{"compound": "HfWFe4", "space_group": "F-43m", "method": "r2SCAN meta-GGA", "saturation magnetisation μ_0M_s [T]": 1.30, "electron spin polarisation at εF [%]": 44}
{"compound": "CaPb2SnCl8", "space_group": "P2/m", "method": "r2SCAN+rVV10", "cell volume per atom [Å³/atom]": 30.1}
{"compound": "LaAu2GaAl4", "space_group": "#129", "method": "r2SCAN meta-GGA", "size of the Ga NMR quadrupolar coupling CQ [MHz]": 9.71, "Ga NQR frequency ν_NQR (highest line) [MHz]": 4.86, "Vzz(Al) [×10²¹ V/m²]": 1.24, "η of the EFG at Al": 0.69, "size of the Al NMR quadrupolar coupling CQ [MHz]": 4.41, "Al NQR frequency ν_NQR (highest line) [MHz]": 1.23}
{"compound": "LaPdAlSi2", "space_group": "#119", "method": "r2SCAN meta-GGA", "ε2 at 3 eV excluding the intraband (Drude) term": 17, "ε2 at 5 eV excluding the intraband (Drude) term": 9.5}
{"compound": "Te2Se", "space_group": "R3m", "system": "-1% biaxial strain in the (0001) plane", "method": "PBEsol on HSE06 bands + spin-orbit coupling", "directionally averaged electron mobility at 300 K [cm² V⁻¹ s⁻¹]": 641.6, "300 K electron mobility averaged within the strain plane [cm² V⁻¹ s⁻¹]": 756.1, "out-of-plane electron mobility at 300 K under in-plane strain [cm² V⁻¹ s⁻¹]": 412.7, "Tr(μh)/3 at T = 300 K [cm² V⁻¹ s⁻¹]": 60.26, "average hole drift mobility in the plane of strain at 300 K [cm² V⁻¹ s⁻¹]": 61.65, "mobility of holes along the normal to the strained plane at T = 300 K [cm² V⁻¹ s⁻¹]": 57.49}
{"compound": "MgHf2Cu6", "space_group": "P6/mmm", "method": "r2SCAN meta-GGA", "ε2 at 0.5 eV excluding the intraband (Drude) term": 95, "ε2 at 0.75 eV excluding the intraband (Drude) term": 75, "ε2 at 1 eV excluding the intraband (Drude) term": 56, "ε2 at 1.25 eV excluding the intraband (Drude) term": 33, "ε2 at 1.5 eV excluding the intraband (Drude) term": 20, "ε2 at 2 eV excluding the intraband (Drude) term": 12}
{"compound": "CoMn4FeN4", "space_group": "#65", "method": "r2SCAN meta-GGA", "density ρ [g/cm^3]": 6.38, "energy relative to the most stable decomposition products [meV per atom]": 88, "E_coh per atom [eV/atom]": 4.57, "DOS at EF [per eV per atom]": 0.28}
{"compound": "CuGa2RhS5", "space_group": "P21/m", "method": "r2SCAN+rVV10", "cell volume per atom [Å³/atom]": 18.9}
{"compound": "CaAl2C2", "space_group": "#164", "method": "r2SCAN meta-GGA", "298 K rms displacement ⟨u_c²⟩^(1/2) of calcium atoms [Å]": 0.072, "rms thermal displacement of Ca atoms normal to the c axis at 298 K [Å]": 0.070, "298 K rms displacement ⟨u_c²⟩^(1/2) of aluminum atoms [Å]": 0.060, "rms thermal displacement of Al atoms normal to the c axis at 298 K [Å]": 0.060, "298 K rms displacement ⟨u_c²⟩^(1/2) of carbon atoms [Å]": 0.070, "rms thermal displacement of C atoms normal to the c axis at 298 K [Å]": 0.063}
{"compound": "KYP4O12", "space_group": "P21", "method": "r2SCAN meta-GGA", "modulus of rigidity (G) [GPa]": 39.8, "E [GPa]": 96.6, "Poisson ratio (ν)": 0.21, "density ρ [g/cm^3]": 3.12, "bulk modulus B [GPa]": 54.8, "universal anisotropy index A^U": 0.35}
{"compound": "KCu2TiCl8", "space_group": "#2", "method": "r2SCAN+U+rVV10", "convex hull distance ΔE_hull [meV per atom]": 40, "density ρ [g/cm^3]": 2.81}
{"compound": "VNiPt4", "space_group": "#65", "method": "r2SCAN meta-GGA", "interband ε2 averaged over 800–2500 nm": 67}
{"compound": "non-crystalline (ZrO2)0.83(BaO)0.17", "method": "r2SCAN+rVV10", "remark": "a learned potential made the glass", "harmonic vibrational heat capacity per unit mass at 100 K [kJ/(kg K)]": 0.182, "harmonic vibrational heat capacity per unit mass at 150 K [kJ/(kg K)]": 0.273, "harmonic vibrational heat capacity per unit mass at 200 K [kJ/(kg K)]": 0.342, "harmonic vibrational heat capacity per unit mass at 250 K [kJ/(kg K)]": 0.392, "harmonic vibrational heat capacity per unit mass at 300 K [kJ/(kg K)]": 0.428, "harmonic vibrational heat capacity per unit mass at 400 K [kJ/(kg K)]": 0.472}
{"compound": "non-crystalline Al50N50 (at.%)", "system": "Ag_i defect, site-averaged", "method": "HSE06 hybrid DFT", "remark": "this method failed its lab check in oxides; a learned potential made the glass; only 1 of 6 sites gave a value", "effective on-site correlation energy U at charge +1 [eV]": 3.25}
{"compound": "La5Si2Bi2", "space_group": "#64", "method": "r2SCAN+rVV10", "calculated SOC-corrected band gap [eV]": 0.00}
{"compound": "CuAu-ordered Ga2SbAs", "space_group": "#115", "system": "hole-type charge carriers", "method": "r2SCAN + spin-orbit coupling", "remark": "The undoped crystal's own electrons and holes change the coefficient by 10 μV/K or more up to 10¹⁹ per cm³ at 600 K and up to 10¹⁹ at 900 K, and the second set's often at heavier doping and lower temperature too. Those values, of which some even have their sign reversed, hang on the gap, and on giving electrons and holes the same relaxation time. r2SCAN usually makes a gap too narrow. HSE06 gives these bands a gap of 0.47 eV", "Seebeck coefficient S at T = 900 K and doping concentration 1e+18 cm⁻³ [uV/K]": -93, "Seebeck coefficient S at T = 900 K and doping concentration 1e+19 cm⁻³ [uV/K]": 114, "Seebeck coefficient S at T = 900 K and doping concentration 1e+20 cm⁻³ [uV/K]": 195, "Seebeck coefficient S at T = 900 K and doping concentration 1e+21 cm⁻³ [uV/K]": 86}
{"compound": "Fe2GaC", "space_group": "P63/mmc", "method": "SevenNet-0 (machine-learned potential)", "remark": "not the ground state", "lowest zone-center optical phonon frequency (negative if imaginary) [cm-1]": 47.63}
{"compound": "U8VMo2Tc", "space_group": "Pmmm", "system": "(121) surface", "method": "r2SCAN+rVV10", "E_surf [J/m2]": 2.56}
{"compound": "trivanadium heptoxide", "space_group": "#15", "method": "r2SCAN+U", "remark": "the magnetic order is undecided", "net spin moment [μB/atom]": 0.10}
{"compound": "Ta5Mo4Au", "space_group": "#123", "method": "r2SCAN meta-GGA", "bulk modulus [GPa]": 229}
{"compound": "HfTi2GaC", "space_group": "#123", "method": "r2SCAN meta-GGA", "ε2 at 3 eV excluding the intraband (Drude) term": 19, "ε2 at 5 eV excluding the intraband (Drude) term": 9.8}
{"compound": "CuIn3P2Te2", "space_group": "P-4m2", "method": "r2SCAN meta-GGA", "remark": "doubtful: the gap is so narrow that the bands may be inverted", "me* [m₀]": 0.04}
{"compound": "SrZn2Sb2", "space_group": "P-3m1", "system": "Zn on Sb's site", "method": "r2SCAN+rVV10 with HSE06 band edges", "number of unpaired electrons (q = +1)": 0.00, "number of unpaired electrons (q = 0)": 1}
{"compound": "HfZr3", "space_group": "#25", "method": "r2SCAN meta-GGA", "Vzz(Hf) [×10²¹ V/m²]": 9.58, "η of the EFG at Hf": 0.15, "size of the Hf NMR quadrupolar coupling CQ [MHz]": 780, "Hf NQR frequency ν_NQR (highest line) [MHz]": 167}
{"compound": "InGeTe3", "space_group": "#148", "system": "hole-type charge carriers", "method": "r2SCAN + spin-orbit coupling", "remark": "The undoped crystal's own electrons and holes change the coefficient by 10 μV/K or more up to 10¹⁹ per cm³ at 900 K, and the second set's often at heavier doping and lower temperature too. Those values hang on the gap, and on giving electrons and holes the same relaxation time. r2SCAN usually makes a gap too narrow. HSE06 gives these bands a gap of 0.95 eV", "Seebeck coefficient S at T = 300 K and doping concentration 1e+18 cm⁻³ [uV/K]": 434, "Seebeck coefficient S at T = 300 K and doping concentration 1e+19 cm⁻³ [uV/K]": 245, "Seebeck coefficient S at T = 300 K and doping concentration 1e+20 cm⁻³ [uV/K]": 116, "Seebeck coefficient S at T = 300 K and doping concentration 1e+21 cm⁻³ [uV/K]": 56}
{"compound": "CuMgGe2O6", "space_group": "#15", "method": "r2SCAN meta-GGA", "remark": "has imaginary modes", "largest imaginary phonon frequency [cm-1]": -55, "highest phonon frequency ω_max [cm-1]": 880, "highest Γ-point LO phonon wavenumber [cm-1]": 861}
{"compound": "NiAu2Bi4", "space_group": "R-3m", "method": "r2SCAN+rVV10", "optical reflectivity R at 450 nm [%]": 69, "optical reflectivity R at 550 nm [%]": 69, "optical reflectivity R at 633 nm [%]": 70, "optical reflectivity R at 650 nm [%]": 70}
{"compound": "C5H3BrN2Se2", "space_group": "#1", "system": "P = 4 GPa", "method": "optB88-vdW", "cell volume per atom [Å³/atom]": 12.6}
{"compound": "SrMg2N2", "space_group": "P-3m1", "system": "S on N's site", "method": "r2SCAN with HSE06 band edges", "(+/0) charge transition level above the VBM [eV]": 2.90, "(+/0) charge transition level below the CBM [eV]": 0.01}
{"compound": "ZnCr2Se4", "space_group": "#227", "method": "r2SCAN meta-GGA", "calculated electronic band gap [eV]": 0.68, "observed": "optical gap 1.3 eV (spinel, 298 K)"}
{"compound": "Ca2SbBr", "space_group": "#15", "method": "r2SCAN+rVV10", "hole eff. mass (9° from [101]) [m₀]": 0.32, "m*h,b [m₀]": 1.0, "effective mass of holes in the [10−1] direction [m₀]": 1.6}
{"compound": "MgZn7Se8", "space_group": "#216", "system": "Ta_Mg defect", "method": "HSE06 hybrid DFT", "remark": "further charges may be stable", "ZPL (e⁻ capture at q = +2) [eV]": 1.53, "relaxation energy for electron capture in charge state +2 [eV]": 0.26, "⟨ħω⟩ (e⁻ capture, initial q = +2) [meV]": 26, "lower-bound Huang-Rhys factor for capture of an electron by the defect with charge +2": 10.0, "classical ΔEb for nonradiative electron capture at charge +2 [eV]": 1.57, "emission peak energy for radiative electron capture in charge state +2 [eV]": 1.28}